Computed values

At the r²SCAN+rVV10 level, amorphous Ge33Se37S30 (remark: a learned potential made the glass) shows a vibrational entropy at room temperature of 4.26 k_B per atom and a zero point energy E<sub>ZP</sub> of 35.0 meV/atom.

At the r²SCAN+rVV10 level, amorphous Ta–Bi–Nb–O (15.4 at.% Ta, 8 at.% Bi, 7.4 at.% Nb and 69.1 at.% O) (remark: a learned potential made the glass) shows a vibrational entropy at room temperature of 2.66 k_B per atom and a zero point energy E<sub>ZP</sub> of 67.1 meV/atom.

According to r²SCAN+rVV10, amorphous Ge14S50Se36 (remark: a learned potential made the glass) has a vibrational entropy at room temperature of 4.35 k_B per atom and a zero point energy E<sub>ZP</sub> of 36.0 meV/atom.

According to r²SCAN+rVV10, amorphous Zr–Si–O (17.7 at.% Zr, 15.7 at.% Si and 66.7 at.% O) (remark: a learned potential made the glass) has a vibrational entropy at room temperature of 2.02 k_B per atom and a zero point energy E<sub>ZP</sub> of 85.0 meV/atom.